First-principles data

Within r²SCAN+rVV10, Sr6AsS4 (space group Cmcm) is found to have an As-site V_zz of -9.63 ×10²¹ V/m², an asymmetry parameter of the electric field gradient at As of 0.91, an absolute value of the nuclear quadrupole coupling constant of arsenic of 72.4 MHz and a max. NQR freq. (As) of 40.9 MHz.

Y5Pd2Te2 (space group Cmce) was studied in r²SCAN+rVV10, where its Pd-site V_zz equals 6.56 ×10²¹ V/m², its asymmetry parameter of the electric field gradient at Pd equals 0.82, its absolute value of the nuclear quadrupole coupling constant of palladium equals 105 MHz, its max. NQR freq. (Pd) equals 28.5 MHz, its Te-site V_zz equals 4.44 ×10²¹ V/m² and its asymmetry parameter of the electric field gradient at Te equals 0.94.